DFT results

[DFT (r2SCAN)] Pd3Te2 (Ibam): resistivity times mean free path along worst axis = 19.2 ×10⁻¹⁶ Ω m²
[DFT (r2SCAN)] LaCuSi2 (Cmcm): resistivity times mean free path along worst axis = 45.2 ×10⁻¹⁶ Ω m²
[DFT (r2SCAN)] YCo2Al10 (Cmcm): resistivity times mean free path along worst axis = 35.9 ×10⁻¹⁶ Ω m²
[DFT (r2SCAN)] Mg8NiZn2 (C2/m): resistivity times mean free path along worst axis = 15.1 ×10⁻¹⁶ Ω m²
[r2SCAN+rVV10] SnIrSe3 (P2_1/m): resistivity times mean free path along worst axis = 66.3 ×10⁻¹⁶ Ω m²
[DFT (r2SCAN)] Ca3RuIn3Sn2 (P-62m): resistivity times mean free path along worst axis = 41.5 ×10⁻¹⁶ Ω m²
[DFT (r2SCAN)] Sc4MgAl3 (P4/mmm): resistivity times mean free path along worst axis = 18.1 ×10⁻¹⁶ Ω m²
[DFT (r2SCAN)] FeNi3As2 (P-1): resistivity times mean free path along worst axis = 26.5 ×10⁻¹⁶ Ω m²
[DFT (r2SCAN)] LaRu2Ga3 (P6/mmm): resistivity times mean free path along worst axis = 27.7 ×10⁻¹⁶ Ω m²
[DFT (r2SCAN)] Y3Ag3Zn2 (P-62m): resistivity times mean free path along worst axis = 24.5 ×10⁻¹⁶ Ω m²
[DFT (r2SCAN)] Pd5P2 (C2/c): resistivity times mean free path along worst axis = 31.6 ×10⁻¹⁶ Ω m²
[r2SCAN+rVV10] Sr7CaN3 (P3m1): resistivity times mean free path along worst axis = 106 ×10⁻¹⁶ Ω m², spin polarisation of current = 25 %
[DFT (r2SCAN)] FeCo (C2/m): resistivity times mean free path along worst axis = 8.73 ×10⁻¹⁶ Ω m², spin polarisation of current = 64 %
[DFT (r2SCAN)] Sr2IrSi (Amm2): resistivity times mean free path along worst axis = 74.6 ×10⁻¹⁶ Ω m²
[DFT (r2SCAN)] Y4ZrRh3 (I4/mcm): resistivity times mean free path along worst axis = 26.8 ×10⁻¹⁶ Ω m², spin polarisation of current = 9 %
[DFT (r2SCAN)] Nb2PdGa (P4/mmm): resistivity times mean free path along worst axis = 13.6 ×10⁻¹⁶ Ω m²
[DFT (r2SCAN)] Hf3Ag2In3 (Immm): resistivity times mean free path along worst axis = 34.5 ×10⁻¹⁶ Ω m²
[DFT (r2SCAN)] Au8In3Ge2 (C2/m): resistivity times mean free path along worst axis = 19.2 ×10⁻¹⁶ Ω m²
[DFT (r2SCAN)] ZrCoCuSi2 (I-4m2): resistivity times mean free path along worst axis = 40.6 ×10⁻¹⁶ Ω m²
[DFT (r2SCAN)] NiRh2Pd2 (P-3m1): resistivity times mean free path along worst axis = 13.3 ×10⁻¹⁶ Ω m², spin polarisation of current = 10 %
[DFT (r2SCAN)] Hf4ZrTi3 (Pmm2): resistivity times mean free path along worst axis = 21.5 ×10⁻¹⁶ Ω m², spin polarisation of current = -17 %
[DFT (r2SCAN)] Y2RhAu (Amm2): resistivity times mean free path along worst axis = 22.0 ×10⁻¹⁶ Ω m²
[DFT (r2SCAN)] Hf3Co2Zn (P4/mmm): resistivity times mean free path along worst axis = 165 ×10⁻¹⁶ Ω m²
[DFT (r2SCAN)] FeNi (P6_3/mmc): resistivity times mean free path along worst axis = 7.54 ×10⁻¹⁶ Ω m², spin polarisation of current = 50 %
[DFT (r2SCAN)] Zr4N (Cmce): resistivity times mean free path along worst axis = 28.7 ×10⁻¹⁶ Ω m²
[DFT (r2SCAN)] La2MgPd4Al3 (P-4m2): resistivity times mean free path along worst axis = 29.7 ×10⁻¹⁶ Ω m²
[DFT (r2SCAN)] Gd5C6Cl3 (C2/m): resistivity times mean free path along worst axis = 85.7 ×10⁻¹⁶ Ω m², spin polarisation of current = -4 %
[DFT (r2SCAN)] LaBeGe2 (Cmcm): resistivity times mean free path along worst axis = 50.2 ×10⁻¹⁶ Ω m²
[DFT (r2SCAN)] BaCaMg6 (Amm2): resistivity times mean free path along worst axis = 23.4 ×10⁻¹⁶ Ω m²
[r2SCAN+rVV10] Tl3MnSb2Se6 (C2/m): resistivity times mean free path along worst axis = 46.9 ×10⁻¹⁶ Ω m², spin polarisation of current = 88 %
[DFT (r2SCAN)] SrAuGa3 (Cmcm): resistivity times mean free path along worst axis = 18.2 ×10⁻¹⁶ Ω m²
[r2SCAN+rVV10] La4GeTe3 (Cmmm): resistivity times mean free path along worst axis = 29.2 ×10⁻¹⁶ Ω m²